Computed values

Within DFT-r2SCAN, Mn2LaBaO6 (Fm-3m, #225) is found to have a magnetic moment of 7.0 μB/formula unit.
SnGa5KAsP5 (P3m1, #156) was studied in DFT-HSE06, where its net moment per formula unit equals 0.00 μB.
Within DFT-PBEsol, Ni7Sr3N4 (Immm, #71) (remark: the magnetic order is undecided) is found to have a net magnetic moment of 1.22 μB/formula unit.
Within DFT-r2SCAN, Ti2Ir2Au2Al (Immm) (remark: the magnetic order is undecided) is found to have a net moment m per formula unit of 0.54 Bohr magnetons.